Simulation summary

| Formula | Space group | Theory | Result |
|---|---|---|---|
| rhombohedral MoCoF<sub>6</sub> | R-3, No. 148 | r²SCAN+U+rVV10 | volume 12.7 Å³/atom |
| CoSb2-type RhP<sub>2</sub> | - | r²SCAN | rms displacement along one axis at 298 K (Rh) 0.050 Å; rms displacement along one axis at 298 K (P) 0.059 Å |